Calculated properties

formula & space group & case & functional & remark & ΔEf [eV] \\
\hline
Ta3Pd2 & I4/mmm & neutral Ta vacancy (next to 2 Pd and 12 Ta), 25-atom cell, Pd-rich & PET-OMat-S (machine-learned potential) & - & 2.6 \\
beta-V₂O₅ & - & neutral O monovacancy (v_O), site 2e at 0.68 0.25 0.0, O-rich & r2SCAN+rVV10 & - & 2.6 \\
TiRh₄Al₅ & P4/mmm & neutral Al monovacancy (V_Al) (site 2 of 3), 40-atom cell, from the pure elements & r2SCAN+SOC & doubtful: it includes the strain energy of another functional's geometry & 2.7 \\
LaFe₄P₁₂ & Im3̄ & neutral Fe monovacancy (V_Fe), Fe-rich & r2SCAN & - & 3.1 \\
La2Au3Zn4Ga & P-4m2 & neutral Au-on-La antisite, 30-atom cell, from the pure elements & PBEsol & - & 3.0 \\
Nb₆PtAl & Pm3̄ & neutral Nb-on-Al antisite (Nb_Al), 32-atom cell, from the pure elements & r2SCAN+SOC & doubtful: it includes the strain energy of another functional's geometry & 0.8 \\
Na₄BaAs₂ & R3̄m & neutral Ba-on-Na antisite (Ba_Na) (11-fold site), 28-atom cell, from the pure elements & PBEsol & doubtful & 0.0 \\
TiSnPt2S8 & P3m1 & neutral Pt vacancy (site 2 of 2), 36-atom cell, from the pure elements & MACE-MPA-0 (machine-learned potential) & doubtful: it includes the strain energy of another functional's geometry & 3.7 \\
TiTaCo₂ & P4/mmm & neutral Ti-on-Ta antisite (Ti_Ta), 32-atom cell, from the pure elements & r2SCAN+rVV10 & - & -0.2 \\
Sr₂LaNbN₄ & Pmn2₁ & neutral Nb monovacancy (V_Nb), 32-atom cell, from the pure elements & r2SCAN & - & 13.1 \\
Al7P4As3 & Cm & neutral As-on-Al antisite (site 2 of 7), 42-atom cell, from the pure elements & vdW-DF2 & doubtful: it includes the strain energy of another functional's geometry & 3.2 \\
CaY2O4 & Fd-3m & neutral Y vacancy, Y-rich & r2SCAN & - & 13.9 \\
Cd4SnSe5 & C2/m & neutral Se vacancy (site 3 of 3), 30-atom cell, from the pure elements & PET-OMat-S (machine-learned potential) & - & 1.7 \\
YAuBi₂ & P4/mmm & neutral Au monovacancy (V_Au), 32-atom cell, from the pure elements & HSE06 & doubtful: it includes the strain energy of another functional's geometry & 0.5 \\
In₇GaSe₆S₂ & Pm & neutral O interstitial (Oᵢ), 32-atom cell, from the pure elements & r2SCAN & doubtful: it includes the strain energy of another functional's geometry & -2.3 \\
YCo₉Si₂ & I4₁/amd & neutral Si monovacancy (V_Si), Si-rich & r2SCAN & - & 2.5 \\
AgCu2TeO6 & C2/c & neutral Ag vacancy, Ag-rich & r2SCAN & - & 1.7 \\
Nb₄Rh & R3̄m & neutral C interstitial (Cᵢ), 35-atom cell, Nb-rich & vdW-DF-cx & doubtful: it includes the strain energy of another functional's geometry & -0.1 \\
Tl₃TaS₃Se & R3m & neutral S monovacancy (V_S), 32-atom cell, from the pure elements & HSE06 & doubtful: it includes the strain energy of another functional's geometry & 4.0 \\
YB₄ & P4/mbm & neutral B monovacancy (V_B), site 8j at 0.04 0.18 0.5, B-rich & r2SCAN & - & 2.9 \\
Pd3Bi2As & Cmc21 & neutral Bi vacancy, Bi-rich & r2SCAN & - & 1.2 \\
Ti₄CoCu₃ & I4mm & neutral Ti-on-Cu antisite (Ti_Cu) (next to 4 Co, 4 Cu and 6 Ti), 32-atom cell, from the pure elements & GAM & doubtful: it includes the strain energy of another functional's geometry & 1.0 \\
ZrMoSi₄C₆ & Pmm2 & neutral C-on-Si antisite (C_Si) (site 3 of 4), 48-atom cell, from the pure elements & HSE06 & doubtful: it includes the strain energy of another functional's geometry & 4.7 \\
Ga4As3Sb & I-42m & neutral Ga-on-As antisite (site 1 of 2), 40-atom cell, from the pure elements & MACE-MPA-0 (machine-learned potential) & - & 1.2 \\